{"formula": "SrLaMnSnO6", "sg": "P1", "xc": "r2SCAN+U", "elastic constant C44 [GPa]": 85.9, "elastic constant C55 [GPa]": 81.7, "elastic constant C66 [GPa]": 62.4, "elastic constant C14 [GPa]": 3.2, "elastic constant C15 [GPa]": -10.2, "elastic constant C16 [GPa]": -18.7}
{"formula": "Ta2NbWRu2", "sg": "Cmmm", "xc": "DFT-PBEsol", "DOS near E_F (about ±0.2 eV) [states/eV per atom]": 0.712, "shear modulus (VRH average) [GPa]": 105.1, "Hill Young's modulus E_H [GPa]": 278.8, "Poisson's ratio ν_H in the Hill approximation": 0.326, "isotropic aggregate V_P [km/s]": 5.258, "shear sound speed (polycrystalline) [km/s]": 2.672}
{"formula": "PbMnCl5", "sg": "C2/c", "xc": "r2SCAN+U+rVV10", "shortest Mn–Cl bond length [Å]": 2.26, "shortest Pb–Cl bond length [Å]": 2.80}
{"formula": "Al1 Ca1 Zn6", "sg": "#123", "xc": "DFT-r2SCAN", "ratio of absorption cross-section to particle volume for a small sphere suspended in water at wavelengths of 400 to 700 nm [μm²/μm³]": 14, "ratio of absorption cross-section to particle volume for a small sphere suspended in water at wavelengths of 700 to 1350 nm [μm²/μm³]": 2.7}
{"formula": "Al9 Ni4 Sc11", "sg": "#65", "xc": "DFT-r2SCAN", "interband imaginary permittivity ε″ at 3 eV": 14, "interband imaginary permittivity ε″ at 5 eV": 7.4}
{"formula": "Ca2ScBiO6", "sg": "R-3", "xc": "optB88-vdW", "calculated E_g^dir [eV]": 2.282}
{"formula": "Co3 Ge4 La4 Rh1", "sg": "#111", "xc": "DFT-r2SCAN", "volumetric mass density [g/cm³]": 7.30, "decomposition energy (negative if stable) [meV/atom]": 54, "cohesive energy [eV per atom]": 4.92, "electronic DOS g(E_F) [per eV per atom]": 0.48}
{"formula": "N3 Nb1 Ta2", "sg": "#190", "xc": "OFR2", "average volume per atom [Å³/atom]": 11}
{"formula": "C2 Ga1 V5", "sg": "#71", "xc": "DFT-r2SCAN", "plasma frequency [eV]": 3.18, "√⟨v_F²⟩ [×10⁵ m/s]": 3.38, "λ × ρ_0 [×10⁻¹⁶ Ω m²]": 17.1, "lowest plasma frequency ω_p [eV]": 2.43, "maximum Drude plasma frequency [eV]": 3.57, "figure of merit ρλ along the optimal transport axis [×10⁻¹⁶ Ω m²]": 12.5}
{"formula": "Al2 As3 Ba2", "sg": "#12", "xc": "r2SCAN+rVV10", "elastic constant C11 [GPa]": 92.9, "elastic constant C12 [GPa]": 18.0, "elastic constant C13 [GPa]": 24.8, "elastic constant C22 [GPa]": 73.7, "elastic constant C23 [GPa]": 35.7, "elastic constant C33 [GPa]": 65.9}
{"formula": "ordered Au7In0.5Al0.5", "sg": "#38", "xc": "DFT-r2SCAN", "occupation n_5d per Au atom": 9.7, "Au 5d-band center vs. E_F (occupied states) [eV]": -4.55, "occupation n_5s per In atom": 1.3, "In 5s-band center vs. E_F (occupied states) [eV]": -6.58, "occupation n_5p per In atom": 2.5, "In 5p-band center vs. E_F (occupied states) [eV]": -4.53}
{"formula": "Si(110)/CuAlS2(110) heterojunction, lattice match 2", "xc": "DFT-HSE06", "remark": "not checked against measurements", "valence band offset ΔE_v (positive if lower in CuAlS2) [eV]": 1.31, "conduction band offset ΔE_c (positive if lower in CuAlS2) [eV]": -0.69}
{"formula": "Mg2TeSe", "sg": "I-42d", "xc": "r2SCAN+rVV10", "volumetric mass density [g/cm³]": 3.59, "decomposition energy (negative if stable) [meV/atom]": 22, "cohesive energy [eV per atom]": 3.44}
{"formula": "Cr1 F3 K1", "sg": "#123", "xc": "r2SCAN+U", "electron band mass [m0]": 2.30}
{"formula": "As1 In3 P2", "sg": "#9", "case": "indium monovacancy, site 4a at 0.01 0.41 0.01", "xc": "DFT-HSE06", "remark": "further charges may be stable", "E(+/3−) - E_VBM [eV]": 0.96, "E_CBM - E(+/3−) [eV]": 0.11}
{"formula": "B13C2(0001)/Sr3P2O8(0001) junction", "xc": "r2SCAN+rVV10", "shortest interatomic distance across the interface [Å]": 1.58, "interfacial dipole [eV]": 5.38}
{"formula": "Mo3B2(110)/HfS2(0001) junction", "xc": "r2SCAN+rVV10", "remark": "this method failed a lab check: work of separation", "work of interfacial separation [J/m²]": 1.61}
{"formula": "Ga2 La2 Rh1", "sg": "#12", "xc": "DFT-r2SCAN", "ratio of absorption cross-section to particle volume for a small sphere suspended in water at wavelengths of 400 to 700 nm [μm²/μm³]": 16, "ratio of absorption cross-section to particle volume for a small sphere suspended in water at wavelengths of 700 to 1350 nm [μm²/μm³]": 5.1}
{"formula": "Cr1 S3 V1", "sg": "#11", "xc": "DFT-r2SCAN", "constant-volume specific heat capacity at 298 K [J/(g K)]": 0.549}
{"formula": "La6 S2 Sb1 Te3", "sg": "#12", "xc": "r2SCAN+rVV10", "ħω_p (intraband, unscreened) [eV]": 2.92, "smallest eigenvalue of the unscreened plasma frequency tensor [eV]": 2.20, "lowest bulk plasmon energy [eV]": 11.05, "solar energy absorption of an opaque layer [%]": 57, "daylight transmittance of a 10 nm film [%]": 66, "width of the photon-energy range with hyperbolic dispersion [eV]": 0.08}
{"formula": "GeIrS4", "sg": "C2/m", "xc": "r2SCAN+rVV10", "modulus of elasticity in shear [GPa]": 20.7, "Young's modulus of elasticity [GPa]": 55.1, "transverse contraction ratio": 0.33, "volumetric mass density [g/cm³]": 5.75, "B [GPa]": 42.3, "universal anisotropy index (5G_V/G_R + K_V/K_R − 6)": 16}
{"formula": "Li2S(111)/InN(10-10) heterojunction", "xc": "r2SCAN+rVV10 with HSE06 band edges", "valence band offset ΔE_v (positive if lower in InN) [eV]": -0.79, "conduction band offset ΔE_c (positive if lower in InN) [eV]": 2.85}
{"formula": "amorphous Ge36Si14Se50", "xc": "r2SCAN+rVV10", "remark": "a learned potential made the glass; this method failed its lab check; its conductivities tend to be low", "vibrational thermal conductivity at 100 K in the Allen–Feldman model [W/m·K]": 0.164, "vibrational thermal conductivity at 150 K in the Allen–Feldman model [W/m·K]": 0.177, "vibrational thermal conductivity at 200 K in the Allen–Feldman model [W/m·K]": 0.182, "vibrational thermal conductivity at 250 K in the Allen–Feldman model [W/m·K]": 0.185, "vibrational thermal conductivity at 400 K in the Allen–Feldman model [W/m·K]": 0.188, "vibrational thermal conductivity at 500 K in the Allen–Feldman model [W/m·K]": 0.189}
{"formula": "O6 P2 Sn1", "sg": "#14", "xc": "r2SCAN+rVV10", "mean Bader atomic volume of tin [Å3]": 24.0, "mean Bader atomic volume of phosphorus [Å3]": 2.9, "mean Bader atomic volume of oxygen [Å3]": 16.4}